DFT results

At the r2SCAN level, Gd(HSO₄)₃ (space group P6₃) shows a volume of the unit cell of 431.3 Å³ and a number of formula units Z of 2.

At the r2SCAN level, Bi₅Ir₂O₁₂ (space group C2/m) shows a unit cell volume (Z = 2) of 549.9 Å³.

At the r2SCAN level, CaCo₂B₆ (space group Immm) shows a cell volume (18 atoms) of 157.7 Å³.

According to r2SCAN, SrAgSb (space group P6̄m2) has a cell volume of 259.3 Å³ and a number of formula units Z of 3.